Calculated properties

[r2SCAN+DMFT at 600 K with a fixed double counting] Sr4CoPd3 (Amm2), double counting: fixed, bands: r2scan, kelvin: 600: magnetic ions' share of the states at the poorer edge of the gap by DMFT, taken as 0 if there is no gap or a wide band sets it = 0.00 %
[r2SCAN] Zr8C2SO (C2/m, No. 12): density = 6.251 g/cm³, mean distance to the nearest neighbour = 2.334 Å, lattice constant a = 10.78 Å, lattice constant b = 6.720 Å, lattice constant c = 7.904 Å, β of the conventional cell = 132.0 °
[r2SCAN] U2Fe12P7 (uranium iron phosphide) (P-6, No. 174): net spin moment (with spin-orbit coupling) = 3.04 μB per formula unit
[r2SCAN] cubic LaAlO3 (Pm-3m), (110) surface, ending in half a plane of O over LaAlO, from the bulk band edges: surface electron affinity = 2.66 eV
[MS1] Mg6TiO8 (Fm-3m), +2% uniaxial strain along [001], other dimensions held (remark: doubtful): mean electron effective mass = 3.08 m_e
[r2SCAN] Sr3Cu4Ga4 intermetallic (I-43m, No. 217): nearest neighbours (Cu–Ga) = 2.40 Å, nearest neighbours (Sr–Ga) = 3.16 Å
[r2SCAN] La4Ru2Pt (Cc): states at the Fermi level = 0.61 per eV per atom
[r2SCAN] Sc3S (scandium sulfide) (Cmcm, No. 63): mean field temperature = 87 K, magnon bandwidth = 139 meV
[r2SCAN+rVV10] P213 CoSi(110) on Fd-3m Lu2Sn2O7(110): shortest distance across = 1.66 Å, interface dipole = 1.63 eV
[r2SCAN] KAgNpS3 (potassium silver neptunium sulfide) (Cmcm, No. 63): mean electron effective mass = 4.10 m_e
[the study of adsorption in HSE06+D4 (starting from r2SCAN's structures)] BaSrZnWO6 (1 1 0) (F-43m, No. 216): adsorption energy of OH by HSE06+D4 = 0.65 eV
[r2SCAN] Mg2SnGeO6 (Amm2, No. 38), 2 + 2 superlattice: onset of strong absorption (10 per μm) = 4.761 eV, reflectance at 589 nm = 10.44 %, refractive index at 589 nm = 1.954, extinction coefficient at 589 nm = 0.000, refractive index at 193 nm = 2.184, extinction coefficient at 193 nm = 0.405
[r2SCAN] Ni9CuGa2 (P4/mmm): reflectance (450 nm) = 62 %, reflectance (550 nm) = 65 %, reflectance (633 nm) = 65 %, reflectance (650 nm) = 65 %
[r2SCAN+rVV10] Ba6TeS5 (C2/m): energy above hull = 27 meV/atom, cohesive energy = 4.97 eV/atom, density = 4.48 g/cm³, formation energy with spin-orbit coupling = -2.365 eV/atom
[r2SCAN] Ba5Si2Bi (I4/mcm, No. 140): electrons outside the atoms per formula unit = 0.19
[r2SCAN] CaCu2O3 (calcium copper oxide) (Pmmn, No. 59), F_O center (4-fold site), 1 in 24: density of states within about 0.4 eV of the Fermi level = 0.300 states/eV per atom
[r2SCAN with HSE06 band edges] KAsF6 (R-3m, No. 166), Ba_K center, in the growth that favours it most: formation energy with Fermi level in mid gap = -0.86 eV
[HSE06] Cs2CdCrCl6 (I4/mmm): sizes of the largest moments within atomic spheres (Cr) = 3.46 μB
[r2SCAN] AcCuZnP2 (actinium copper zinc phosphide) (P3m1, No. 156): mean electron effective mass = 0.36 m_e
[r2SCAN] Ba2Ta6O15(SeO3)2 (C2/m): mean Bader charge (Ba) = 1.69 e, mean Bader charge (Ta) = 3.05 e, mean Bader charge (Se) = 2.07 e, mean Bader charge (O) = -1.23 e
[PBEsol] LaAu2ZnGa intermetallic (I-4m2, No. 119): lowest optical phonon at the zone centre (negative if imaginary) = 40.05 cm⁻¹
[r2SCAN] Ba2HgSbBi (1 0 0) (Cmc21, No. 36), 7.4 Å film: surface ionization energy = 3.71 eV
[r2SCAN] Cu2SnSe2S (Cmc21): reflectance (450 nm) = 27 %, reflectance (550 nm) = 28 %, reflectance (633 nm) = 35 %, reflectance (650 nm) = 36 %
[r2SCAN with HSE06 band edges] ordered Mg0.5Cd0.5O (R-3m, No. 166), Mn_Mg center: emission width at 300 K (hole capture at charge +1) = 0.63 eV
[r2SCAN] CaPt2Au4 intermetallic (I4/mmm, No. 139) (remark: metallic, and in good metals electrons carry most of the heat): bulk over shear modulus = 3.94, longitudinal sound speed = 3.53 km/s, transverse sound speed = 1.54 km/s, mean sound speed = 1.74 km/s, Debye temperature = 195 K, minimum lattice thermal conductivity = 0.52 W/(m K)
[r2SCAN] CuCdF4 (copper cadmium fluoride) (I4/mcm, No. 140), (1 0 1) surface, F-terminated, with Cu beneath and, on the other side, F-terminated, with Cd beneath: mean surface energy = 0.66 J/m², empty surface states below conduction bottom = 0.26 eV, mean tensile surface stress averaged over directions = 0.2 N/m
[r2SCAN+D3(BJ)] AlSCl (P21/m): shear modulus (Hill average) = 10.36 GPa, Young's modulus (Hill average) = 25.70 GPa, Poisson's ratio (Hill average) = 0.240
[r2SCAN+rVV10] CsS3 (P-1): elastic constant (C44) = 10.2 GPa, elastic constant (C55) = 11.3 GPa, elastic constant (C66) = 7.5 GPa, elastic constant (C14) = -1.6 GPa, elastic constant (C15) = 1.2 GPa, elastic constant (C16) = 0.2 GPa
[r2SCAN] Ba8Sr2Au (C2/m): energy above hull = 0.0 meV/atom, cohesive energy = 2.30 eV/atom, density = 3.67 g/cm³, formation energy with spin-orbit coupling = -0.179 eV/atom
[r2SCAN] SrMg2InGa intermetallic (I4mm, No. 107): bulk modulus = 42 GPa
[r2SCAN+rVV10] amorphous 57.1SnO2·20In2O3·17.9Al2O3·5Ga2O3 (remark: a learned potential made the glass): harmonic heat capacity (100 K) = 0.165 J/(g K), harmonic heat capacity (150 K) = 0.252 J/(g K), harmonic heat capacity (200 K) = 0.323 J/(g K), harmonic heat capacity (250 K) = 0.377 J/(g K), harmonic heat capacity (300 K) = 0.418 J/(g K), harmonic heat capacity (400 K) = 0.471 J/(g K)
[r2SCAN] Sc2AuZn3 (Pmm2): volume = 17.6 Å³/atom